{"compound": "MoRu", "space_group": "Pmma", "method": "DFT (PBEsol)", "unit cell volume (Z = 2) [Å³]": 57.33, "volume per atom [Å³]": 14.33}
{"compound": "orthorhombic In", "space_group": "Fddd", "method": "r2SCAN+rVV10", "unit cell volume [Å³]": 205.8, "number of atoms in the cell": 8, "volume per atom [Å³]": 25.73}
{"compound": "rhombohedral NaHF2", "space_group": "R-3m", "method": "DFT (PBEsol)", "unit cell volume (hexagonal axes, 12 atoms) [Å³]": 143.0}
{"compound": "tetragonal MnCo2PdNi4", "space_group": "P-4m2", "method": "PET-OMat-S (machine-learned potential)", "unit cell volume [Å³]": 92.69, "number of atoms in the cell": 8}
{"compound": "tetragonal Ca2MgAuN", "space_group": "P4/mmm", "method": "r2SCAN meta-GGA", "unit cell volume [Å³]": 99.20, "number of formula units Z": 1, "volume per atom [Å³]": 19.84}
{"compound": "hexagonal NiSe", "space_group": "P63/mmc", "method": "SCAN", "unit cell volume (Z = 2) [Å³]": 60.07}
{"compound": "monoclinic NbAuGa", "space_group": "P21/m", "method": "r2SCAN meta-GGA", "unit cell volume [Å³]": 101.5, "number of atoms in the cell": 6}
{"compound": "rhombohedral Sr3CaPt6Cu2", "space_group": "R3m", "method": "PET-OMat-S (machine-learned potential)", "unit cell volume (hexagonal axes) [Å³]": 704.2, "number of atoms in the cell": 36, "volume per atom [Å³]": 19.56}
{"compound": "rhombohedral MgO2", "space_group": "R-3m", "method": "DFT-LDA", "unit cell volume (hexagonal axes, 9 atoms) [Å³]": 88.74}
{"compound": "InGaPAs", "space_group": "R3m", "method": "AM05", "unit cell volume (hexagonal axes, 24 atoms) [Å³]": 590.3}
{"compound": "tetragonal Hf5ZrN6", "space_group": "P4/mmm", "method": "MACE-MPA-0 (machine-learned potential)", "unit cell volume (12 atoms) [Å³]": 141.0}
{"compound": "triclinic C4H12Cl6O4Ta2", "space_group": "P-1", "method": "vdW-DF2", "unit cell volume [Å³]": 393.7, "number of atoms in the cell": 28}